First-principles data

formula, symmetry, functional, remark, result
Fe6Al5Ge, P2/m, r2SCAN, -, volume of the unit cell 154.1 Å³; number of atoms in the cell 12
Co₅CuGa₄, P4/mmm, PBEsol, -, cell volume (10 atoms) 114.7 Å³
LiVTe₂, P-6m2, PBEsol, -, conventional cell volume (Z = 4) 337.6 Å³
PbHgS2, P3m1, PBE, -, cell volume 125.4 Å³; number of formula units Z 1
Sr4Sn2RuO10, P21/c, r2SCAN, -, cell volume 461.0 Å³; number of formula units Z 2
W2AlSi3, P4mm, r2SCAN, -, unit cell volume (6 atoms) 82.90 Å³
Ba₂Pd₃Ga₄Ge, P-4m2, r2SCAN, -, volume of the conventional unit cell (10 atoms) 215.3 Å³
Ba₅Se₄Te, Immm, PBEsol, -, unit cell volume 734.0 Å³; number of formula units Z 2
TaV₂MoO₆, R3, HSE06, doubtful, unit cell volume (hexagonal axes) 334.6 Å³; number of formula units Z 3
CaS₂C₂O₆F₆, R-3, HSE06+D3, -, cell volume (hexagonal axes) 798.5 Å³; number of formula units Z 3; volume per atom 15.66 Å³
CuGe₂Bi₃, Imm2, PBEsol, -, cell volume V (Z = 2) 364.8 Å³; volume per atom 30.40 Å³
RbK2As7, P-1, r2SCAN+rVV10, -, unit cell volume 650.0 Å³; number of atoms in the cell 20